Computed values

1. TiGaAs [P4/nmm, No. 129]: DFT (PBEsol) unit cell volume (6 atoms) 97.87 Å³
2. LuBiO3 [R-3, No. 148]: DFT (r2SCAN) unit cell volume (hexagonal axes, Z = 6) 446.3 Å³
3. B1 ScN: optB88-vdW unit cell volume 91.24 Å³, number of atoms in the cell 8
4. MgYRh [P-62m, No. 189]: DFT (PBEsol) unit cell volume (9 atoms) 180.5 Å³
5. Ti3Ir2NiIn2Si [Ama2, No. 40]: SevenNet-0 (machine-learned potential) unit cell volume (Z = 4) 575.0 Å³
6. Cd2STe [P-4m2, No. 115]: PET-MAD-S 1.6 (machine-learned potential) unit cell volume 120.1 Å³, number of formula units Z 1
7. Sc6CoTe2 [P-62m]: DFT (r2SCAN) unit cell volume (Z = 1) 195.5 Å³
8. AgAlS2 [R-3m]: PET-MAD-S 1.6 (machine-learned potential) unit cell volume (hexagonal axes) 236.4 Å³, number of atoms in the cell 12
9. ZnPb3O4 [P4mm, No. 99]: PBE+D3(BJ) unit cell volume (Z = 1) 146.9 Å³
10. Zr3SnO8 [R-3, No. 148]: DFT (PBEsol) unit cell volume (hexagonal axes) 413.6 Å³, number of atoms in the cell 36
11. CV2 [P-3m1]: rVV10 unit cell volume 33.09 Å³, number of atoms in the cell 3, volume per atom 11.03 Å³
12. LaYMo2N6 [Pm, No. 6]: MACE-MPA-0+D3(BJ) (machine-learned potential) unit cell volume 155.7 Å³, number of formula units Z 1, volume per atom 15.57 Å³
13. Ga4As3P [Amm2]: GFN1-xTB (tight binding) unit cell volume 397.6 Å³, number of formula units Z 2
14. Ga6SbBi5 [Cm, No. 8]: DFT (PBEsol) unit cell volume 746.7 Å³, number of atoms in the cell 24
15. Ba4TiRuO8 [Cmmm, No. 65]: MACE-MPA-0 (machine-learned potential) unit cell volume (28 atoms) 445.1 Å³
16. Na4AuHg [I422]: DFT (PBEsol) unit cell volume 316.7 Å³, number of atoms in the cell 12
17. CrF3 [R-3c, No. 167]: DFT (PBEsol) unit cell volume (hexagonal axes, 24 atoms) 281.8 Å³
18. SrBe2P2 [P-3m1, No. 164]: LAK unit cell volume (Z = 1) 88.35 Å³, volume per atom 17.67 Å³
19. In4Cu4BiSb3 [P-43m, No. 215]: PET-OMat-S (machine-learned potential) unit cell volume 279.1 Å³, number of atoms in the cell 12
20. K2Te5 [C2/m, No. 12]: MS1 unit cell volume (14 atoms) 534.4 Å³
21. C11b Hf2Cu: DFT (PBE) unit cell volume 113.2 Å³, number of formula units Z 2
22. Ba2Sr2Zn [P4/mmm]: DFT-LDA unit cell volume 236.3 Å³, number of atoms in the cell 5, volume per atom 47.25 Å³
23. MnP-type PdSi: PET-OMat-S (machine-learned potential) unit cell volume (8 atoms) 120.5 Å³, volume per atom 15.06 Å³
24. Ge2H6O2Se [Cmcm, No. 63]: r2SCAN+D3(BJ)-ATM unit cell volume 607.9 Å³, number of atoms in the cell 44